Task: estimate the GLLB-SC result for Cu2 Se3 Si1 (Cc).
Answer: theoretical smallest valence-to-conduction band gap at the same k-point 1.308 eV